We ran SevenNet-l3i5 (machine-learned potential) on Li<sub>2</sub>GaAlO<sub>4</sub> in #12 and found that its volume of the conventional unit cell is 140.3 Å³, its number of formula units Z is 2 and its volume per atom is 8.768 Å³.
We ran r2SCAN on ZrTiPt10 in C2/m and found that its unit-cell volume (24 atoms) is 375.1 Å³.
When Fe<sub>3</sub>Pd<sub>2</sub>Pt<sub>4</sub>Ni<sub>3</sub> in #10 is calculated with PBEsol, the unit-cell volume (12 atoms) is 157.3 Å³.
We ran PET-MAD-S 1.6 (machine-learned potential) on β-NiGa and found that its volume of the unit cell is 23.85 Å³, its number of atoms in the cell is 2 and its volume per atom is 11.93 Å³.
We ran optB88-vdW on Sn4SiGe3 in Cm and found that its cell volume is 482.0 Å³ and its number of formula units Z is 2.
We ran LDA on ZrHfPb2 in Pmma and found that its cell volume V (8 atoms) is 179.8 Å³.
When Zn<sub>2</sub>InSb<sub>2</sub> in #139 is calculated with HSE06, the volume of the unit cell (10 atoms) is 255.0 Å³.
We ran r2SCAN+rVV10 on HgTa2Se4 in Imm2 and found that its cell volume V is 376.0 Å³ and its number of formula units Z is 2.
When SnSi5N8 in Pm is calculated with HSEsol+SOC, the cell volume is 155.8 Å³ and the number of formula units Z is 1.
We ran r2SCAN on Zr<sub>6</sub>ON<sub>2</sub> in #58 and found that its conventional cell volume (18 atoms) is 290.0 Å³.
We ran PBEsol+D3(BJ) on MgCd4Se4S in P1 and found that its conventional cell volume is 267.2 Å³ and its number of formula units Z is 1.
We ran HSE06 on Be<sub>7</sub>Te<sub>5</sub>Se<sub>2</sub> in #4 and found that its conventional cell volume is 1159 Å³ and its number of atoms in the cell is 56.
When Ba2YNbO6 in Fm-3m is calculated with revPBE, the unit cell volume is 636.2 Å³, the number of atoms in the cell is 40 and the volume per atom is 15.90 Å³.
When NbTe4Br in C2/c is calculated with HSE06, the unit-cell volume (24 atoms) is 790.8 Å³.
We ran mBEEF on YCu3P in I4mm and found that its cell volume V is 151.7 Å³, its number of formula units Z is 2 and its volume per atom is 15.17 Å³.
When Nb<sub>2</sub>FeB<sub>2</sub> in #127 is calculated with PBE, the volume of the unit cell (10 atoms) is 114.2 Å³.
We ran MACE-MPA-0 (machine-learned potential) on RhCo in #166 and found that its cell volume V (hexagonal axes) is 77.76 Å³ and its number of formula units Z is 3.
When CsNa<sub>2</sub>Li<sub>3</sub>Bi<sub>2</sub> in #156 is calculated with HSE06, the unit cell volume (8 atoms) is 259.3 Å³.
We ran PBEsol on rock-salt BN and found that its unit cell volume (8 atoms) is 42.18 Å³.
When LiTlF<sub>4</sub> in #186 is calculated with r2SCAN, the volume of the unit cell (Z = 2) is 154.0 Å³.
We ran HSE06 on CaAgP in #194 and found that its unit cell volume is 126.1 Å³ and its number of atoms in the cell is 6.
We ran r2SCAN on rock-salt LaSb in #225 and found that its cell volume V (8 atoms) is 282.4 Å³.
We ran HSE06 on Hg2Te3O8 in C2/c and found that its unit cell volume (Z = 4) is 957.3 Å³.
We ran r2SCAN on ScZr3Zn8 in R3m and found that its volume of the unit cell (hexagonal axes) is 596.5 Å³, its number of formula units Z is 3 and its volume per atom is 16.57 Å³.